## C20H20CuN10O8 (P-1, triclinic)
r²SCAN+rVV10 results
effective density of valence states at 300 K: 9.3e+20 per cm³
distance to the next valence band of its spin: 0.00 eV
distance to the valence top of the other spin: 0.00 eV

## Cs3Ca2CuCl9 (C2/m)
r²SCAN+rVV10 results
effective density of valence states at 300 K: 3e+20 per cm³
distance to the next valence band of its spin: 0.60 eV
distance to the valence top of the other spin: 0.39 eV

## Np2CdTl3O9 (P-3m1, trigonal)
DFT-r2SCAN results
effective density of valence states at 300 K: 1.2e+20 per cm³
distance to the next valence band of its spin: 0.03 eV
distance to the valence top of the other spin: 0.01 eV

## PtY7Br12 (R-3, rhombohedral)
r²SCAN+rVV10 results
effective density of valence states at 300 K: 2.9e+19 per cm³
distance to the next valence band of its spin: 0.47 eV
distance to the valence top of the other spin: 0.38 eV

## Na2LaHgF8 (P-1)
DFT-r2SCAN results
effective density of valence states at 300 K: 7.4e+20 per cm³
distance to the next valence band of its spin: 0.27 eV
distance to the valence top of the other spin: 0.19 eV

## VLa3O6 (Cmc21, orthorhombic)
r²SCAN+U results
effective density of valence states at 300 K: 3.6e+20 per cm³
distance to the next valence band of its spin: 0.00 eV
distance to the valence top of the other spin: 2.61 eV